First-principles data

## K3Ac2PuS6 (No. 12)
r2SCAN+rVV10 results
energy offset ΔE to the next same-spin valence band: 0.00 eV
depth of the opposite-spin valence-band top below the VBM: 1.51 eV

## clinopyroxene SrCoGe2O6
r2SCAN+U results
energy offset ΔE to the next same-spin valence band: 0.00 eV

## Bi3MoO7 (No. 5)
r2SCAN+U results
energy offset ΔE to the next same-spin valence band: 0.10 eV

## Sr2MgNpS5 (Cmc21)
DFT (r2SCAN) results
energy offset ΔE to the next same-spin valence band: 0.00 eV

## KNpO2(NO3)3 (No. 15)
DFT (r2SCAN) results
energy offset ΔE to the next same-spin valence band: 0.00 eV
depth of the opposite-spin valence-band top below the VBM: 1.13 eV

## Y6MnBr10 (No. 2)
r2SCAN+rVV10 results
energy offset ΔE to the next same-spin valence band: 0.01 eV

## TlCoHfS3 (No. 11)
DFT (r2SCAN) results
energy offset ΔE to the next same-spin valence band: 0.00 eV

## CuMgP2O7 (No. 14)
DFT (r2SCAN) results
energy offset ΔE to the next same-spin valence band: 0.00 eV